{"compound": "orthorhombic Rh5Al3", "space_group": "Cmmm, #65", "method": "HSE12s+SOC", "volume of the unit cell (Z = 2) [Å³]": 212.0}
{"compound": "α-cristobalite SiO2", "space_group": "P41212", "method": "DFT-LDA", "volume of the unit cell [Å³]": 166.1, "number of atoms in the cell": 12}
{"compound": "cubic BaSrFeH6", "space_group": "F-43m, #216", "method": "PET-OMat-S+D3(BJ) (machine-learned potential)", "cell volume V (36 atoms) [Å³]": 439.4, "volume per atom [Å³]": 12.21}
{"compound": "hexagonal MnPd5Sn3", "space_group": "P6_3/mcm, #193", "method": "r2SCAN meta-GGA", "cell volume V (18 atoms) [Å³]": 305.3}